Q: What does r2SCAN meta-GGA give for Ag2PtF8 (space group C2/m)?
A: The average electron effective mass is 5.50 mₑ.

Task: estimate the r2SCAN meta-GGA result for PbGe₃O₈ (space group #10).
Answer: average electron effective mass 0.21 mₑ

Task: estimate the r2SCAN+U result for ZnNiGeO4 (space group P4122).
Answer: average electron effective mass 0.30 mₑ

Task: estimate the r2SCAN meta-GGA result for Au₃CuRb₄O₈ (space group #8) (at 0.5 GPa).
Answer: average electron effective mass 2.54 mₑ